First-principles data

Formula & Symmetry & Theory & Result \\
\hline
Bi$_{2}$Ga$_{3}$P & No. 123 & r2SCAN & unit cell volume 135.5 Å³; number of atoms in the cell 6 \\
Nb2V5MnSiB4 & Imm2 & r2SCAN & cell volume 295.6 Å³; number of formula units Z 2 \\
Mg$_{2}$Sc$_{2}$Tc & No. 139 & r2SCAN & volume of the conventional unit cell 208.5 Å³; number of formula units Z 2 \\
C$_{20}$H$_{12}$I$_{2}$N$_{4}$O$_{4}$ & No. 9 & r2SCAN+D3(BJ) & unit cell volume 1937 Å³; number of formula units Z 4 \\
Ba$_{15}$Hf$_{16}$O$_{48}$Pd & No. 44 & PBEsol & unit-cell volume 2285 Å³; number of atoms in the cell 160; volume per atom 14.28 Å³ \\
Cs2PbCl6 & P-3m1 & HISS+SOC & cell volume 297.1 Å³; number of atoms in the cell 9; volume per atom 33.01 Å³ \\
AcMgPuO6 & P312 & r2SCAN+U & volume of the conventional unit cell (9 atoms) 135.3 Å³ \\
Cu$_{8}$SrZn$_{4}$ & No. 139 & r2SCAN & conventional cell volume 369.2 Å³; number of atoms in the cell 26; volume per atom 14.20 Å³ \\